DFT results

| crystal | symmetry | functional | result |
|---|---|---|---|
| cadmium zinc oxide CdZn3O4 | P3m1 | DFT (PBEsol) | conventional cell volume (16 atoms) 205.6 Å³ |
| SnGeSi4 | C2221 | DFT-LDA | volume of the conventional unit cell (24 atoms) 530.7 Å³ |
| Ir-Sn compound IrSn2 | Fm-3m | r2SCAN+rVV10 | unit cell volume 255.2 Å³; number of formula units Z 4; volume per atom 21.27 Å³ |
| AgBr6MnSb | Pnn2 | r2SCAN+U | unit cell volume (Z = 2) 532.3 Å³ |
| Zn2SSe | P3m1 | DFT (PBE) | volume of the conventional unit cell (4 atoms) 88.03 Å³ |
| manganese monotelluride | P63/mmc | DFT (PBE) | unit cell volume (Z = 2) 96.89 Å³ |
| La-Ti-Ga compound LaTi2Ga2 | I4/mmm | MS-PBEl | volume of the unit cell (Z = 2) 213.9 Å³ |
| Heusler Co2FeGe | - | B3LYP | unit cell volume (16 atoms) 193.9 Å³ |